First-principles data

r²SCAN run on RbAu(SeO4)2 (C2/m) finished: shortest Se–O bond length = 1.61 Å, shortest Au–O bond length = 2.00 Å, shortest Rb–O bond length = 2.89 Å
r²SCAN run on InNbTe2O8 (Pca2_1), calculated at 600 K finished: median group velocity v_g of the heat carriers in the most thermally resistive direction = 1.2 km/s, median relaxation time τ of the heat carriers in the most thermally resistive direction = 1.6 ps
r²SCAN+rVV10 run on HfRaAs2 (R-3m) finished: main component V_zz of the EFG tensor at As = -0.67 ×10²¹ V/m², electric field gradient asymmetry η at the arsenic nucleus = 0.00, As quadrupolar coupling constant C_Q (absolute value) = 5.07 MHz, highest ν_NQR(As) = 2.54 MHz
HSE run on (110)-oriented CuGd3O6 surface (P-1), film thickness 5.9 Å (remark: doubtful: the cells may differ in a second way, such as a distortion that only some of them made, so their differences needn't come from the stated change) finished: surface EA = 4.15 eV
r²SCAN with HSE06 band edges run on BiAgCa2S4 (Fmm2), Ca-on-Bi antisite defect (Ca_Bi) (remark: further charges may be stable) finished: number of unpaired spins in charge state 0 = 1, number of unpaired spins in charge state -1 = 0.00
r²SCAN+rVV10 run on NaKN (C2/m) finished: main component V_zz of the EFG tensor at K = 1.25 ×10²¹ V/m², electric field gradient asymmetry η at the potassium nucleus = 0.35, K quadrupolar coupling constant C_Q (absolute value) = 1.82 MHz, highest ν_NQR(K) = 0.927 MHz, main component V_zz of the EFG tensor at Na = 0.23 ×10²¹ V/m², electric field gradient asymmetry η at the sodium nucleus = 0.60
G₀W₀@r²SCAN run on SrSi7P10 (P1) finished: onset energy of fast electron-initiated impact ionization (G0W0) = 5.1 eV, calculated G₀W₀ bandgap E_g entering the impact ionisation rates = 1.50 eV, onset energy of fast impact ionization for holes (G0W0) = 4.4 eV, one-shot GW lifetime of electrons 15 eV above the bottom of the conduction band = 0.47 fs
r²SCAN with HSE06's shift run on amorphous indium tin hafnium oxide (In0.76Sn0.17Hf0.07O1.62) (remark: a learned potential made the glass) finished: calculated optical gap E_opt from Tauc extrapolation = 2.280 eV, n (λ = 633 nm) = 2.105
r²SCAN + SOC run on CoScC2 (P4/nmm), hole carriers (remark: The undoped crystal's own electrons and holes change the coefficient by 10 μV/K or more up to 10²⁰ per cm³ at 300 K, up to 10²¹ at 600 K and up to 10²¹ at 900 K, and the second set's often at heavier doping and lower temperature too. Those values, of which some even have their sign reversed, hang on the overlap, and on giving electrons and holes the same relaxation time. r2SCAN can close a real gap) finished: Seebeck coefficient (1e+18 cm⁻³ doping, 600 K) = -13 μV/K, Seebeck coefficient (1e+19 cm⁻³ doping, 600 K) = -13 μV/K, Seebeck coefficient (1e+20 cm⁻³ doping, 600 K) = -12 μV/K, Seebeck coefficient (1e+21 cm⁻³ doping, 600 K) = -3 μV/K
r²SCAN run on Pt4Sc2Si3 (Cmce) finished: avg. Bader charge (Sc) = 1.69 e, avg. Bader charge (Pt) = -1.57 e, avg. Bader charge (Si) = 0.96 e
r²SCAN run on YScNb2O8 (I-4) finished: m_e* = 3.25 m₀
r²SCAN run on Rh6ScGeP3 (P-6) finished: imaginary part of the interband dielectric function at 3 eV = 15, imaginary part of the interband dielectric function at 5 eV = 9.6